## GdPd3 (Pm-3m)
LAK results
unit-cell volume (Z = 1): 75.12 Å³

## ErMn6Sn6 (P6/mmm)
r²SCAN results
volume of the conventional unit cell (13 atoms): 249.2 Å³